Simulation summary

RbAg2Pb2F7 (Immm) by r2SCAN -> unit cell volume (Z = 2) 429.1 Å³
BaPb5HfO8 (Immm) by HSE06 -> unit cell volume 551.7 Å³, number of formula units Z 2, volume per atom 18.39 Å³
tetragonal TiTa2 (#139) by EAM (force field) -> unit cell volume 107.4 Å³, number of atoms in the cell 6, volume per atom 17.89 Å³
monoclinic Ca8Mo15SbO32 (#5) by r2SCAN+U -> unit cell volume (Z = 2) 1542 Å³
tetragonal NiCu6Zn (#123) by r2SCAN -> unit cell volume (8 atoms) 92.35 Å³
Al2Tl2SSe3 (P3m1) by HISS -> unit cell volume 182.0 Å³, number of formula units Z 1, volume per atom 22.75 Å³
monoclinic NbWAl6 (#12) by MACE-MPA-0 (machine-learned potential) -> unit cell volume (Z = 2) 237.3 Å³
ZrS (Cmcm) by HSE06 -> unit cell volume 138.9 Å³, number of formula units Z 4
tetragonal Ca3Pt2Au (#123) by PBEsol -> unit cell volume (Z = 1) 126.6 Å³, volume per atom 21.10 Å³
ZrMoS4 (Pmmn) by PBE+D3(BJ) -> unit cell volume 227.8 Å³, number of atoms in the cell 12, volume per atom 18.98 Å³
orthorhombic MgO2 (#71) by HSE06 -> unit cell volume 56.75 Å³, number of formula units Z 2
cubic La4PTe3 (#221) by PET-OMAD-S (machine-learned potential) -> unit cell volume (8 atoms) 249.2 Å³, volume per atom 31.15 Å³
cubic ZrPtSi (#216) by r2SCAN -> unit cell volume 227.6 Å³, number of formula units Z 4
trigonal RhPd (#164) by PET-OMat-S (machine-learned potential) -> unit cell volume (4 atoms) 58.91 Å³
Tl2SrPaBr8 (P2/m) by r2SCAN+rVV10 -> unit cell volume (12 atoms) 459.8 Å³
monoclinic MgSiO3 (#12) by PBE -> unit cell volume (20 atoms) 188.0 Å³, volume per atom 9.402 Å³
Sr2YScAg2S2Se4 (C2/m) by BLYP -> unit cell volume (24 atoms) 622.1 Å³
cubic NiCu (#221) by MEAM (force field) -> unit cell volume 22.67 Å³, number of atoms in the cell 2
cubic AuS (#225) by rev-vdW-DF2 -> unit cell volume (8 atoms) 143.5 Å³, volume per atom 17.94 Å³
NdPd2Pb2 (I4/mmm) by HSE06 (remark: not the ground state; doubtful: the cell isn't fully relaxed) -> unit cell volume 246.7 Å³, number of atoms in the cell 10
cubic Mn3GaN (#221) by LDA -> unit cell volume (Z = 1) 50.38 Å³, volume per atom 10.08 Å³
tetragonal Zn5Te4S (#119) by r2SCAN+rVV10 -> unit cell volume 523.8 Å³, number of atoms in the cell 20, volume per atom 26.19 Å³
Ca5ZnIn4 (P4/mmm) by r2SCAN -> unit cell volume 275.3 Å³, number of formula units Z 1
GdNi3B (Pm-3m) by r2SCAN -> unit cell volume (Z = 1) 64.50 Å³
rhombohedral Sb2TeS2 (#160) by HSE06+D3 -> unit cell volume (hexagonal axes, Z = 3) 376.2 Å³, volume per atom 25.08 Å³
monoclinic RbV2(PO4)3 (#5) by r2SCAN+U -> unit cell volume 923.8 Å³, number of atoms in the cell 72
orthorhombic SbPO4 (#63) by r2SCAN -> unit cell volume 332.9 Å³, number of atoms in the cell 24
orthorhombic In3GaSb3As (#38) by PBEsol -> unit cell volume 503.5 Å³, number of formula units Z 2, volume per atom 31.47 Å³
ilmenite-type MgGeO3 (R-3) by PBE0 -> unit cell volume (hexagonal axes, 30 atoms) 290.1 Å³
rhombohedral WS2 by PBE+D3(BJ) -> unit cell volume (hexagonal axes, Z = 3) 156.3 Å³
Zn2ScAl3O8 (R-3m) by PBEsol -> unit cell volume (hexagonal axes) 420.6 Å³, number of formula units Z 3
monoclinic RbSnBrF2 (#11) by r2SCAN+rVV10 -> unit cell volume (10 atoms) 260.4 Å³